Calculated properties

Fe6BC (Pmc2_1); DFT-PBE; net moment m per formula unit 11.59 Bohr magnetons
indium vanadate-I; DFT-r2SCAN; net moment m per formula unit 0.00 Bohr magnetons